Formula & Space group & System & Functional & Remark & Result \\
\hline
Na10CaSn12 & I-43m & 119Sn Mössbauer spectrum & r²SCAN & - & Sn Mössbauer isomer shift with respect to CaSnO3 or SnO2 2.26 mm/s; Sn quadrupole splitting 0.76 mm/s; electric field gradient Vzz at Sn -8.39 ×10²¹ V/m²; quadrupole asymmetry parameter for tin 0.76 \\
C22H24N6O12Zn2 & P-1 & - & r²SCAN+rVV10 & - & second-order elastic constant C24 -5.1 GPa; second-order elastic constant C25 3.0 GPa; second-order elastic constant C26 -19.8 GPa; second-order elastic constant C34 -7.7 GPa; second-order elastic constant C35 2.0 GPa; second-order elastic constant C36 -9.0 GPa \\
C13H9AgN4O3 & Cc & - & r²SCAN+rVV10 & - & electron occupation of the 4d subshell per silver atom 9.8; centroid of the occupied Ag 4d PDOS (E_VBM = 0) -1.77 eV; electron occupation of the 2p subshell per carbon atom 2.7; centroid of the occupied C 2p PDOS (E_VBM = 0) -5.33 eV; electron occupation of the 2p subshell per oxygen atom 4.5; centroid of the occupied O 2p PDOS (E_VBM = 0) -3.32 eV \\
Cr5NiIr6 & Immm & - & r²SCAN & - & absolute value of the spin moment μS at the Ni site (SOC included) 0.35 Bohr magnetons \\
Ni3Pt2 & P-1 & - & r²SCAN & - & plasma energy ħω_p 4.74 eV; vF,rms 3.48 ×10⁵ m/s; interconnect figure of merit ρλ 9.82 ×10⁻¹⁶ Ω m²; lowest plasma frequency ωp 4.54 eV; maximum plasma energy ħω_p 4.95 eV; electrical resistivity times electron mean free path (ρ·λ) for transport along the best axis 9.05 ×10⁻¹⁶ Ω m² \\
AlB2-type TaB2 & P6/mmm & absolute temperature 300 K & r²SCAN & - & upper cut-off frequency enclosing 50% of the integrated spectral thermal conductivity κ(ω) 114 cm-1; upper cut-off frequency enclosing 90% of the integrated spectral thermal conductivity κ(ω) 156 cm-1 \\
C7H7NO5U & P-1 & - & r²SCAN+rVV10 & - & electron occupation of the 5f subshell per uranium atom 2.6; centroid of the occupied U 5f PDOS (E_VBM = 0) -1.89 eV; electron occupation of the 2p subshell per carbon atom 2.7; centroid of the occupied C 2p PDOS (E_VBM = 0) -4.61 eV; electron occupation of the 2p subshell per oxygen atom 4.6; centroid of the occupied O 2p PDOS (E_VBM = 0) -2.85 eV \\
CaAg2S2 & P-3m1 & - & r²SCAN & - & high-frequency dielectric constant 6.46; ionic permittivity 8.06; index of refraction (n) 2.54; Δn 0.084; reflectance R (hν < Eg) 0.189; electronic polarizability 16.0 Å³ per formula unit \\
AcNiZn & P-6m2 & - & r²SCAN & - & DOS at the Fermi level (SOC included) 0.56 per eV per atom \\
Hg4SSe2Te & Pmm2 & - & MACE-MPA-0 (machine-learned potential) & - & modulus of rigidity (Hill average) 13.64 GPa; polycrystalline Young's modulus (Hill) 36.72 GPa; ν (Hill average) 0.346; longitudinal sound velocity vl (polycrystalline) 2.804 km s⁻¹; vt (polycrystal) 1.360 km s⁻¹; Debye temperature derived from elastic moduli 144.0 K \\
tetragonal magnesium fluoride (110) on top of fcc gold (100) & - & - & r²SCAN+rVV10 & an idealized interface; this method failed its lab check & frozen-ion inverse interfacial capacitance 3.7 m²/F; ΔEOT (frozen ions) 1.3 Å \\
K2Na2PoTe & P4mm & 1/1 SL & GGA-PBEsol & - & vt (polycrystal) 1.615 km s⁻¹; Debye temperature derived from elastic moduli 163.1 K \\
non-crystalline Hf2Si2N2O5 & - & Ag at an interstitial site (Ag_i) & HSE & this method failed its lab check in oxides; a learned potential made the glass; the carrier often lies away from the defect & standard deviation of the (+2/+1) charge transition level above the VBM across sites 0.19 eV \\
MgSn & Pmmn & - & r²SCAN & - & density of states at the Fermi energy 0.31 per eV per atom \\
La3CoInS7 & P63 & absolute temperature 300 K & r²SCAN & - & κL along a in a single 100 nm grain 0.71 W/(m K); lattice thermal conductivity along the b axis within a single 100 nm grain 0.71 W/(m K); lattice thermal conductivity along the c axis within a single 100 nm grain 1.1 W/(m K) \\
Rb2CuClF3 & Aea2 & - & r²SCAN+U & - & Curie transition temperature 7.3 K; mean-field critical temperature 18 K; Curie–Weiss temperature 18 K; bandwidth of the spin-wave dispersion 19 meV \\